First-principles data

| Crystal | Space group | Theory | Number of electrons in occupied 3d states per Ti atom | Occupied Ti 3d band center relative to the Fermi level [eV] | Number of electrons in occupied 3d states per V atom | Occupied V 3d band center relative to the Fermi level [eV] | Number of electrons in occupied 3d states per Co atom | Occupied Co 3d band center relative to the Fermi level [eV] |
|---|---|---|---|---|---|---|---|---|
| Ti2V3Co | R-3m | DFT-r2SCAN | 2.9 | -1.31 | 4.0 | -1.58 | 7.8 | -2.39 |